Calculated properties

Compound & Space group & Theory & Result \\
\hline
half-Heusler MgPtSb & F-43m & HISS & unit cell volume 245.5 Å³; number of formula units Z 4 \\
CdHgBr4 & C2/m & DFT-LDA & unit cell volume 323.8 Å³; number of formula units Z 2 \\
SmRh2B2C & P4/mmm & r2SCAN meta-GGA & cell volume V 75.42 Å³; number of formula units Z 1 \\
vacancy-ordered double perovskite Cs2PbCl6 & Fm-3m & DFT (PBE) & volume of the unit cell 1270 Å³; number of formula units Z 4 \\
TiCo3Zn2 & P4/mmm & HSE06 hybrid DFT & cell volume 71.25 Å³; number of formula units Z 1 \\
K4NaAl5Te10 & I4/m & HSEsol & cell volume 2446 Å³; number of formula units Z 4 \\
Sr2Au4ZnAgAl4 & C2/m & PET-MAD-S 1.6 (machine-learned potential) & cell volume 501.3 Å³; number of formula units Z 2 \\
NiC & P4/mbm & r2SCAN meta-GGA & unit cell volume 73.84 Å³; number of atoms in the cell 8 \\
CaLuNH2 & P-6m2 & rev-vdW-DF2 & cell volume (Z = 1) 100.3 Å³ \\
AlBSb2 & R3m & r2SCAN+D3(BJ) & volume of the conventional unit cell (hexagonal axes, 12 atoms) 281.8 Å³ \\
ScYAlN3 & P3m1 & DFT-LDA & unit cell volume (6 atoms) 65.88 Å³ \\
LaTeO & I4/mmm & DFT (PBEsol) & cell volume V (12 atoms) 295.6 Å³ \\